HSE06 hybrid DFT run on InAl3P4 (R3m) finished: computed direct band gap = 2.755 eV
DFT-LDA run on BaGaAlTe4 (I222) finished: computed direct band gap = 1.021 eV
GW (G0W0 from PBE) run on sinoite (Si₂N₂O) finished: computed direct band gap = 7.075 eV
HSE03 run on ordered Zr₀.₅Ti₀.₅CoBi (P4̄m2) finished: computed direct band gap = 1.070 eV
HSE06@PBE run on ordered WS₀.₅Se₁.₅ (C2/m) finished: computed direct band gap = 1.847 eV
HSE06 hybrid DFT run on T2-MgAl₂C₂, -2.4% biaxial strain in the (11-20) plane, other dimensions held finished: computed direct band gap = 3.813 eV
MS2 run on Mg₂ZnO₃ (I4/mmm), +2.25% biaxial strain in the (001) plane, other dimensions held finished: computed direct band gap = 3.313 eV
HSE06@PBE run on Li2TaNbO6 (R3) finished: computed direct band gap = 6.075 eV